Calculated properties

## Ca$_2$Ga$_2$Se$_2$S$_3$ (P-3m1, no. 164)
r2SCAN and r2SCAN+rVV10 results
highest polar LO phonon frequency: 467 cm⁻¹

## BaCaPb (Pnma)
r2SCAN meta-GGA results
highest polar LO phonon frequency: 165 cm⁻¹

## double perovskite Sr$_2$NdTaO$_6$
r2SCAN meta-GGA results
highest polar LO phonon frequency: 678 cm⁻¹

## SrCa$_2$ZnF$_8$ (P2/m, no. 10)
r2SCAN meta-GGA results
highest polar LO phonon frequency: 460 cm⁻¹

## aluminium arsenide (P4$_2$/mnm, no. 136)
r2SCAN meta-GGA results
highest polar LO phonon frequency: 415 cm⁻¹
experiment: AlAs (cubic, F-43m): zone-centre LO phonon = 12.1 THz

## Sm$_2$GeB$_2$O$_8$ (Pbcn, no. 60)
r2SCAN meta-GGA results
highest polar LO phonon frequency: 1149 cm⁻¹

## Ca$_4$P$_6$O$_{19}$ (P-1, no. 2)
r2SCAN meta-GGA results
highest polar LO phonon frequency: 1331 cm⁻¹

## AgMgGaF$_6$ (P-31c, no. 163)
r2SCAN meta-GGA results
highest polar LO phonon frequency: 563 cm⁻¹